First-principles data

r2SCAN predicts that YZn4Ga3 (P4/mmm) has a R at λ = 450 nm of 58 %, a R at λ = 550 nm of 56 %, a R at λ = 633 nm of 50 % and a R at λ = 650 nm of 48 %.